{"formula": "Ni4AuSe8", "sg": "F-43m, No. 216", "xc": "DFT (r2SCAN)", "reflectivity for light of wavelength 450 nm [%]": 43, "reflectivity for light of wavelength 550 nm [%]": 47, "reflectivity for light of wavelength 633 nm [%]": 51, "reflectivity for light of wavelength 650 nm [%]": 51}
{"formula": "LiEu2Ge3", "sg": "Pnnm, No. 58", "xc": "DFT (r2SCAN)", "reflectivity for light of wavelength 450 nm [%]": 40, "reflectivity for light of wavelength 550 nm [%]": 40, "reflectivity for light of wavelength 633 nm [%]": 39, "reflectivity for light of wavelength 650 nm [%]": 39}
{"formula": "BaCa2Zn2Si2", "sg": "R-3m, No. 166", "xc": "DFT (r2SCAN)", "reflectivity for light of wavelength 450 nm [%]": 51, "reflectivity for light of wavelength 550 nm [%]": 46, "reflectivity for light of wavelength 633 nm [%]": 41, "reflectivity for light of wavelength 650 nm [%]": 39}
{"formula": "LaRh2GaSi", "sg": "I4mm, No. 107", "xc": "DFT (r2SCAN)", "reflectivity for light of wavelength 450 nm [%]": 50, "reflectivity for light of wavelength 550 nm [%]": 43, "reflectivity for light of wavelength 633 nm [%]": 49, "reflectivity for light of wavelength 650 nm [%]": 49}
{"formula": "Ni6AlGe", "sg": "P4/mmm", "xc": "DFT (r2SCAN)", "reflectivity for light of wavelength 450 nm [%]": 61, "reflectivity for light of wavelength 550 nm [%]": 67, "reflectivity for light of wavelength 633 nm [%]": 69, "reflectivity for light of wavelength 650 nm [%]": 69}
{"formula": "La2Mg2Co", "sg": "P4/mmm, No. 123", "xc": "DFT (r2SCAN)", "reflectivity for light of wavelength 450 nm [%]": 45, "reflectivity for light of wavelength 550 nm [%]": 52, "reflectivity for light of wavelength 633 nm [%]": 60, "reflectivity for light of wavelength 650 nm [%]": 62}
{"formula": "ScNbNi6", "sg": "Pmm2, No. 25", "xc": "DFT (r2SCAN)", "reflectivity for light of wavelength 450 nm [%]": 56, "reflectivity for light of wavelength 550 nm [%]": 58, "reflectivity for light of wavelength 633 nm [%]": 60, "reflectivity for light of wavelength 650 nm [%]": 60}
{"formula": "SrBi2Cu2O4Te2", "sg": "I4/mmm, No. 139", "xc": "r2SCAN+rVV10", "reflectivity for light of wavelength 450 nm [%]": 20, "reflectivity for light of wavelength 550 nm [%]": 13, "reflectivity for light of wavelength 633 nm [%]": 9, "reflectivity for light of wavelength 650 nm [%]": 8}
{"formula": "Nb3S4", "sg": "P6_3/m, No. 176", "xc": "DFT (r2SCAN)", "reflectivity for light of wavelength 450 nm [%]": 42, "reflectivity for light of wavelength 550 nm [%]": 43, "reflectivity for light of wavelength 633 nm [%]": 39, "reflectivity for light of wavelength 650 nm [%]": 39}
{"formula": "SrZn13", "sg": "Fm-3c, No. 226", "xc": "DFT (r2SCAN)", "reflectivity for light of wavelength 450 nm [%]": 71, "reflectivity for light of wavelength 550 nm [%]": 69, "reflectivity for light of wavelength 633 nm [%]": 69, "reflectivity for light of wavelength 650 nm [%]": 69}
{"formula": "Mo2Fe3Ge", "sg": "R-3m", "xc": "DFT (r2SCAN)", "reflectivity for light of wavelength 450 nm [%]": 55, "reflectivity for light of wavelength 550 nm [%]": 57, "reflectivity for light of wavelength 633 nm [%]": 58, "reflectivity for light of wavelength 650 nm [%]": 58}
{"formula": "CaAu2InAl", "sg": "P4/nmm, No. 129", "xc": "DFT (r2SCAN)", "reflectivity for light of wavelength 450 nm [%]": 65, "reflectivity for light of wavelength 550 nm [%]": 72, "reflectivity for light of wavelength 633 nm [%]": 72, "reflectivity for light of wavelength 650 nm [%]": 71}
{"formula": "Au4In", "sg": "Imma", "xc": "DFT (r2SCAN)", "reflectivity for light of wavelength 450 nm [%]": 66, "reflectivity for light of wavelength 550 nm [%]": 69, "reflectivity for light of wavelength 633 nm [%]": 73, "reflectivity for light of wavelength 650 nm [%]": 73}
{"formula": "Sc5Ru4Pt", "sg": "P4/mmm, No. 123", "xc": "DFT (r2SCAN)", "reflectivity for light of wavelength 450 nm [%]": 39, "reflectivity for light of wavelength 550 nm [%]": 43, "reflectivity for light of wavelength 633 nm [%]": 42, "reflectivity for light of wavelength 650 nm [%]": 42}
{"formula": "Na2PdIn8", "sg": "P4/mmm, No. 123", "xc": "DFT (r2SCAN)", "reflectivity for light of wavelength 450 nm [%]": 84, "reflectivity for light of wavelength 550 nm [%]": 83, "reflectivity for light of wavelength 633 nm [%]": 82, "reflectivity for light of wavelength 650 nm [%]": 82}
{"formula": "ordered Ta0.3Nb0.7", "sg": "C2/m, No. 12", "xc": "DFT (r2SCAN)", "reflectivity for light of wavelength 450 nm [%]": 52, "reflectivity for light of wavelength 550 nm [%]": 48, "reflectivity for light of wavelength 633 nm [%]": 50, "reflectivity for light of wavelength 650 nm [%]": 52}
{"formula": "Pd5In2Bi", "sg": "I4/mmm, No. 139", "xc": "DFT (r2SCAN)", "reflectivity for light of wavelength 450 nm [%]": 48, "reflectivity for light of wavelength 550 nm [%]": 56, "reflectivity for light of wavelength 633 nm [%]": 61, "reflectivity for light of wavelength 650 nm [%]": 63}
{"formula": "Dy4RhIn", "sg": "F-43m", "xc": "DFT (r2SCAN)", "reflectivity for light of wavelength 450 nm [%]": 57, "reflectivity for light of wavelength 550 nm [%]": 50, "reflectivity for light of wavelength 633 nm [%]": 45, "reflectivity for light of wavelength 650 nm [%]": 46}
{"formula": "LaRuGa", "sg": "Pnma, No. 62", "xc": "DFT (r2SCAN)", "reflectivity for light of wavelength 450 nm [%]": 52, "reflectivity for light of wavelength 550 nm [%]": 50, "reflectivity for light of wavelength 633 nm [%]": 52, "reflectivity for light of wavelength 650 nm [%]": 53}
{"formula": "Pd15Ga4Bi", "sg": "P4/mmm, No. 123", "xc": "DFT (r2SCAN)", "reflectivity for light of wavelength 450 nm [%]": 65, "reflectivity for light of wavelength 550 nm [%]": 64, "reflectivity for light of wavelength 633 nm [%]": 64, "reflectivity for light of wavelength 650 nm [%]": 64}
{"formula": "CaZnIn2", "sg": "Cmcm, No. 63", "xc": "DFT (r2SCAN)", "reflectivity for light of wavelength 450 nm [%]": 67, "reflectivity for light of wavelength 550 nm [%]": 66, "reflectivity for light of wavelength 633 nm [%]": 65, "reflectivity for light of wavelength 650 nm [%]": 64}
{"formula": "Y3ScPd2", "sg": "Immm, No. 71", "xc": "DFT (r2SCAN)", "reflectivity for light of wavelength 450 nm [%]": 41, "reflectivity for light of wavelength 550 nm [%]": 47, "reflectivity for light of wavelength 633 nm [%]": 58, "reflectivity for light of wavelength 650 nm [%]": 58}
{"formula": "TiMo2C2", "sg": "C2/c, No. 15", "xc": "DFT (r2SCAN)", "reflectivity for light of wavelength 450 nm [%]": 51, "reflectivity for light of wavelength 550 nm [%]": 54, "reflectivity for light of wavelength 633 nm [%]": 55, "reflectivity for light of wavelength 650 nm [%]": 56}
{"formula": "Ba2Pd", "sg": "I4_1/amd, No. 141", "xc": "DFT (r2SCAN)", "reflectivity for light of wavelength 450 nm [%]": 26, "reflectivity for light of wavelength 550 nm [%]": 45, "reflectivity for light of wavelength 633 nm [%]": 48, "reflectivity for light of wavelength 650 nm [%]": 50}